Calculated properties

Compound, Symmetry, System, Theory, Surface IP [eV]
triclinic Rb₄B₉S₉(11̄0), P1̄, "outermost layer S, subsurface Rb, from the bulk band edges", DFT-r2SCAN, 5.20
tetragonal strontium gallium tantalate(101), I4/m, "outermost layer half a layer of Ga, subsurface O, from the bulk band edges", DFT-HSE06, 5.72
tetragonal BeCdSi₂P₄(001), I4̄, "outermost layer half a layer of P, subsurface BeSi, from the bulk band edges", DFT-HSE06, 6.38
InS, Pnnm, "(010) surface, ending in S over In, from the bulk band edges", DFT-HSE06, 7.10